Computed values

We ran PET-OMat-S (machine-learned potential) on tetragonal CoRu in P4/nmm, #129 and found that its unit-cell volume is 49.55 Å³ and its number of atoms in the cell is 4.
When tetragonal La2Pt4Ge3Bi in P-4m2, #115 is calculated with DFT-r2SCAN, the unit-cell volume (10 atoms) is 208.8 Å³.
We ran DFT-PBEsol on tetragonal FeCo4Zn3 in P4/mmm, #123 and found that its unit-cell volume (8 atoms) is 89.88 Å³.
When α-Co3Sn2 is calculated with DFT-PBEsol, the unit-cell volume (Z = 4) is 286.6 Å³ and the volume per atom is 14.33 Å³.
We ran GFN1-xTB (tight binding) on monoclinic RuNi3Si4 in Pm, #6 and found that its unit-cell volume (Z = 1) is 113.1 Å³.
We ran r2SCAN+rVV10 on Cs3PtGe4 in Pmmn and found that its unit-cell volume (Z = 2) is 553.9 Å³ and its volume per atom is 34.62 Å³.
When η2-AlCu is calculated with EAM (force field), the unit-cell volume is 268.8 Å³ and the number of atoms in the cell is 20.
We ran DFT-r2SCAN on CaNb2CN2 in P-3m1 and found that its unit-cell volume is 70.98 Å³, its number of atoms in the cell is 6 and its volume per atom is 11.83 Å³.
We ran DFT-r2SCAN on rhombohedral KLi3(NO3)4 in R32, #155 and found that its unit-cell volume (hexagonal axes, 60 atoms) is 663.6 Å³.
When tetragonal Pr2ZrO2 in I4/mmm, #139 is calculated with DFT-HSE06 (remark: doubtful: it relaxed to a cell whose proportions differ from the given one's by over 8%), the unit-cell volume is 245.6 Å³, the number of formula units Z is 2 and the volume per atom is 24.56 Å³.
We ran DFT-r2SCAN on orthorhombic BaBe3O4H2 in Ama2, #40 and found that its unit-cell volume is 354.0 Å³, its number of atoms in the cell is 40 and its volume per atom is 8.850 Å³.
When Ga3N2As in R3 is calculated with DFT-r2SCAN, the unit-cell volume (hexagonal axes) is 531.0 Å³ and the number of formula units Z is 6.